Compound & Space group & System & Functional & Result \\
\hline
tetragonal In$_3$Pt$_{12}$Mo & P4/mmm, #123 & - & r2SCAN+SOC & magnetic anisotropy constant 0.19 MJ/m³ \\
monoclinic antimony(III) sulfide & P2$_1$/c, #14 & evaluated at temperature T = 300 K & r2SCAN+rVV10 & median speed (heat carriers along the worst direction) 1.0 km/s; median lifetime (heat carriers along the worst direction) 18 ps \\
Mg4ZnIn5 & P4/mmm & - & r²SCAN & permittivity at 633 nm (ε1) -38; permittivity at 633 nm (ε2) 28 \\
AgCuHgSiSe4 & I-4 & electrons & HSE06+SOC & highest power factor over relaxation time (300 K) 1.7 ×10¹⁰ W/(m K² s); highest power factor over relaxation time (600 K) 8.0 ×10¹⁰ W/(m K² s); highest power factor over relaxation time (900 K) 18 ×10¹⁰ W/(m K² s) \\